At the r2SCAN0 level, bismuth tetrathiophosphate (BiPS$_{4}$) (Ibca, No. 73) shows a cell volume V of 2378 Å³ and a number of atoms in the cell of 96.
According to r2SCAN+rVV10, PaOF$_{3}$ (P3, No. 143) has a unit cell volume (20 atoms) of 391.6 Å³.